{"formula": "Ga2Hf5N3", "sg": "R-3m", "case": "compare: mixture", "xc": "RPBE", "RPBE equilibrium volume [Å3/atom]": 15.15, "energy of formation E_f at the RPBE level [eV/atom]": -1.074}